Computed values

## Ba₂O₄Sn (No. 55)
r²SCAN+rVV10 results
volume of the unit cell (14 atoms): 232.9 Å³

## GeSi₃Ta₂ (No. 99)
r2SCAN meta-GGA results
volume of the unit cell: 89.40 Å³
number of formula units Z: 1